First-principles data

We ran v2-sregTM on CrPb (space group P213) (remark: not the ground state) and found that its magnetic moment per formula unit is 3.51 μB.
We ran r²SCAN on trigonal In<sub>3</sub>Hf<sub>4</sub>C<sub>2</sub> (space group P3m1) (remark: the magnetic order is undecided) and found that its magnetic moment per formula unit is 0.00 μB.
We ran r²SCAN on Tl3AsO4 (space group Imm2) and found that its magnetic moment per formula unit is 0.00 μB.
We ran OFR2 on copper aluminate spinel and found that its magnetic moment per formula unit is 1.00 μB.